Simulation summary

Sc2FeC2 (C2/m) was studied in r²SCAN (remark: metallic, and in good metals electrons carry most of the heat), where its bulk over shear modulus equals 1.68, its longitudinal sound speed equals 7.21 km/s, its transverse sound speed equals 4.16 km/s, its mean sound speed equals 4.62 km/s, its Debye temperature equals 579 K and its minimum lattice thermal conductivity equals 1.5 W/(m K).

Within r²SCAN, Zr2Au3Ga (Pmm2) (remark: metallic, and in good metals electrons carry most of the heat) is found to have a bulk over shear modulus of 2.74, a longitudinal sound speed of 4.09 km/s, a transverse sound speed of 2.03 km/s, a mean sound speed of 2.27 km/s, a Debye temperature of 257 K and a minimum lattice thermal conductivity of 0.65 W/(m K).

Sr2Sn2Bi (P4/mbm) was studied in r²SCAN+rVV10 (remark: metallic, and in good metals electrons carry most of the heat), where its bulk over shear modulus equals 2.16, its longitudinal sound speed equals 3.26 km/s, its transverse sound speed equals 1.74 km/s, its mean sound speed equals 1.95 km/s, its Debye temperature equals 181 K and its minimum lattice thermal conductivity equals 0.36 W/(m K).

Within r²SCAN+U, Ag2CuCoO4 (P2/m) is found to have a bulk over shear modulus of 3.39, a longitudinal sound speed of 5.65 km/s, a transverse sound speed of 2.60 km/s, a mean sound speed of 2.93 km/s, a Debye temperature of 389 K and a minimum lattice thermal conductivity of 1.2 W/(m K).

Within r²SCAN+rVV10, Ba5BiP2 (I4/mcm) is found to have a bulk over shear modulus of 1.53, a longitudinal sound speed of 3.25 km/s, a transverse sound speed of 1.92 km/s, a mean sound speed of 2.13 km/s, a Debye temperature of 188 K and a minimum lattice thermal conductivity of 0.35 W/(m K).

Sr2Sc2Si2O (I4/mmm) was studied in r²SCAN (remark: metallic, and in good metals electrons carry most of the heat), where its bulk over shear modulus equals 1.28, its longitudinal sound speed equals 5.98 km/s, its transverse sound speed equals 3.70 km/s, its mean sound speed equals 4.08 km/s, its Debye temperature equals 431 K and its minimum lattice thermal conductivity equals 0.94 W/(m K).

Within r²SCAN, Ba(BrO3)2·H2O (C2/c) is found to have a bulk over shear modulus of 2.63, a longitudinal sound speed of 3.66 km/s, a transverse sound speed of 1.84 km/s, a mean sound speed of 2.06 km/s, a Debye temperature of 252 K and a minimum lattice thermal conductivity of 0.69 W/(m K).

Within r²SCAN, Sc6RhAl5 (Cmmm) (remark: metallic, and in good metals electrons carry most of the heat) is found to have a bulk over shear modulus of 2.08, a longitudinal sound speed of 6.28 km/s, a transverse sound speed of 3.40 km/s, a mean sound speed of 3.80 km/s, a Debye temperature of 425 K and a minimum lattice thermal conductivity of 1.0 W/(m K).

Within r²SCAN, Ca5Ge3O11 (P-1) is found to have a bulk over shear modulus of 2.49, a longitudinal sound speed of 5.71 km/s, a transverse sound speed of 2.92 km/s, a mean sound speed of 3.27 km/s, a Debye temperature of 407 K and a minimum lattice thermal conductivity of 1.1 W/(m K).

Within r²SCAN, Ba2Pd6InGa (R-3) (remark: metallic, and in good metals electrons carry most of the heat) is found to have a bulk over shear modulus of 4.07, a longitudinal sound speed of 3.46 km/s, a transverse sound speed of 1.49 km/s, a mean sound speed of 1.68 km/s, a Debye temperature of 178 K and a minimum lattice thermal conductivity of 0.45 W/(m K).

Within r²SCAN, W4Ir5Ga (P4/mmm) (remark: metallic, and in good metals electrons carry most of the heat) is found to have a bulk over shear modulus of 1.85, a longitudinal sound speed of 5.33 km/s, a transverse sound speed of 2.99 km/s, a mean sound speed of 3.32 km/s, a Debye temperature of 404 K and a minimum lattice thermal conductivity of 1.0 W/(m K).

K2Ge(IO3)6 (R-3) was studied in r²SCAN, where its bulk over shear modulus equals 1.36, its longitudinal sound speed equals 3.48 km/s, its transverse sound speed equals 2.12 km/s, its mean sound speed equals 2.34 km/s, its Debye temperature equals 281 K and its minimum lattice thermal conductivity equals 0.70 W/(m K).

Within r²SCAN+rVV10, AuSb2H4F16 (P-1) is found to have a bulk over shear modulus of 2.12, a longitudinal sound speed of 2.74 km/s, a transverse sound speed of 1.47 km/s, a mean sound speed of 1.64 km/s, a Debye temperature of 214 K and a minimum lattice thermal conductivity of 0.61 W/(m K).

Within r²SCAN, CrMnAs2 (Pnnm) (remark: metallic, and in good metals electrons carry most of the heat) is found to have a bulk over shear modulus of 1.39, a longitudinal sound speed of 4.94 km/s, a transverse sound speed of 2.99 km/s, a mean sound speed of 3.31 km/s, a Debye temperature of 382 K and a minimum lattice thermal conductivity of 0.91 W/(m K).

Mg3Ag2In (P4/mmm) was studied in r²SCAN (remark: metallic, and in good metals electrons carry most of the heat), where its bulk over shear modulus equals 2.97, its longitudinal sound speed equals 3.88 km/s, its transverse sound speed equals 1.87 km/s, its mean sound speed equals 2.10 km/s, its Debye temperature equals 232 K and its minimum lattice thermal conductivity equals 0.58 W/(m K).

SrSnO3 (C2/m) was studied in r²SCAN, where its bulk over shear modulus equals 2.96, its longitudinal sound speed equals 5.41 km/s, its transverse sound speed equals 2.61 km/s, its mean sound speed equals 2.93 km/s, its Debye temperature equals 355 K and its minimum lattice thermal conductivity equals 0.98 W/(m K).